Simulation summary

Formula & Functional & Cell volume (8 atoms) [Å³] \\
\hline
rock salt silver fluoride & r2SCAN & 119.1 \\